With DFT-r2SCAN, we obtain for LuCu2(011) surface (Imma) (Cu termination above LuCu) a mean in-plane tensile surface stress of 0.7 N/m.